Calculated properties

compound	space group	functional	unit cell volume (Z = 4) [Å³]	volume per atom [Å³]
CaAuSb	F4̄3m, no. 216	PBEsol	301.5	25.12